First-principles data

At the rev-vdW-DF2 level, Hf4 Se8 Te2 W1 (space group P3m1) shows a unit cell volume (Z = 1) of 371.5 Å³ and a volume per atom of 24.77 Å³.
At the PBEsol level, Mo1 N2 Zr1 (space group P-3m1) shows a unit cell volume of 43.41 Å³ and a number of atoms in the cell of 4.
According to PBE, RuO2 (space group P42/mnm) has a conventional cell volume of 64.28 Å³ and a number of formula units Z of 2.
At the r2SCAN+D3(BJ) level, Ta2CdBr6 (space group C2/m) shows a unit cell volume (18 atoms) of 457.0 Å³ and a volume per atom of 25.39 Å³.
At the PBEsol level, Na1 O1 (space group P6_3/mmc) shows a volume of the unit cell (8 atoms) of 99.00 Å³ and a volume per atom of 12.38 Å³.
According to optB88-vdW, ordered Ru2ZnSn0.5Ge0.5 (space group P4/mmm) has a unit-cell volume (8 atoms) of 116.4 Å³.
At the HSE06 level, PdThOTe (space group P4/nmm) shows a cell volume (8 atoms) of 152.4 Å³.
According to r2SCAN+D3(BJ), Ga6 S1 Se5 (space group P3m1) has a unit cell volume of 288.2 Å³ and a number of formula units Z of 1.
According to r²SCAN, Mo1 Rh1 V2 (space group P4/mmm) has a cell volume V (Z = 1) of 55.72 Å³.
At the PBEsol level, As2 B1 Ga2 Sb1 (space group P3m1) shows a cell volume of 126.2 Å³ and a number of formula units Z of 1.
According to r2SCAN+rVV10, Ni1 Pd1 Sn1 (space group I4/mmm) has a unit-cell volume (Z = 4) of 189.8 Å³.
According to EAM (force field), Ag1 Au1 (space group Pmma) has a conventional cell volume of 67.42 Å³ and a number of atoms in the cell of 4.
At the PET-OMAD-S (machine-learned potential) level, C3 Ge3 Si5 Zr1 (space group Pm) shows a conventional cell volume (12 atoms) of 183.8 Å³.
At the r²SCAN level, Ba2 Pd1 Pt4 Sn3 (space group P-4m2) shows a unit-cell volume of 235.0 Å³ and a number of formula units Z of 1.
According to SevenNet-l3i5 (machine-learned potential), Ga2 Nb3 W3 (space group R32) has a unit cell volume (hexagonal axes, 24 atoms) of 398.0 Å³ and a volume per atom of 16.58 Å³.
According to PBEsol, Fe1 I1 Sb1 (space group Pmn2_1) has a volume of the conventional unit cell of 127.1 Å³ and a number of formula units Z of 2.
According to PET-MAD-S 1.6 (machine-learned potential), AlB5N6 (space group P31m) has a cell volume V of 78.79 Å³, a number of atoms in the cell of 12 and a volume per atom of 6.566 Å³.
At the r²SCAN level, ordered Sr0.5Ca0.5NiP (space group Aea2) shows a volume of the unit cell (24 atoms) of 469.9 Å³ and a volume per atom of 19.58 Å³.
At the PBEsol level, Al1 Ba1 Cu2 (space group R3m) shows a volume of the unit cell (hexagonal axes, 12 atoms) of 269.6 Å³ and a volume per atom of 22.47 Å³.
At the HSE06 level, Cu7 In1 (space group Fm-3m) shows a conventional cell volume (Z = 4) of 422.8 Å³.
At the SevenNet-0 (machine-learned potential) level, Mg2 Pb1 Se2 Te1 (space group Cmc2_1) shows a cell volume V (24 atoms) of 784.6 Å³.
According to r2SCAN+rVV10, CrAsS (space group Pmn21) has a volume of the unit cell of 106.1 Å³ and a number of formula units Z of 2.
At the r²SCAN level, Sr2BC2N2(CN) (space group P-1) shows a unit-cell volume of 276.3 Å³, a number of atoms in the cell of 18 and a volume per atom of 15.35 Å³.
At the PBE level, Cs4 F12 Ir1 Pt1 (space group P-3m1) shows a unit cell volume (Z = 1) of 366.6 Å³.
According to r²SCAN, Be2 Cu1 Pt3 (space group P4/mmm) has a cell volume (6 atoms) of 72.24 Å³ and a volume per atom of 12.04 Å³.
According to rev-vdW-DF2, rhombohedral Bi2Te3 (space group R-3m) has a unit-cell volume (hexagonal axes, 15 atoms) of 523.4 Å³.
At the PBEsol level, S1 Se1 Zn2 (space group I4_1/amd) shows a volume of the conventional unit cell of 273.8 Å³ and a number of formula units Z of 4.
At the PET-OMATPES (a learned potential that was trained on r2SCAN), at its own relaxed structure and not DFT's level, Gd1 Pd1 (space group Cmcm) shows a conventional cell volume (8 atoms) of 182.8 Å³.
At the MACE-MPA-0 (machine-learned potential) level, As1 Ga2 Sb1 (space group R-3m) shows a unit cell volume (hexagonal axes) of 257.0 Å³ and a number of formula units Z of 3.
According to PBEsol, KLi3Se2 (space group C2/m) has a cell volume of 522.2 Å³ and a number of formula units Z of 4.
According to PBEsol, Bi1 Cu1 F4 (space group Cmmm) has a cell volume V of 182.6 Å³ and a number of atoms in the cell of 12.
At the r2SCAN+rVV10 level, F4 H7 N1 (space group R3c) shows a cell volume V (hexagonal axes) of 582.5 Å³, a number of atoms in the cell of 72 and a volume per atom of 8.090 Å³.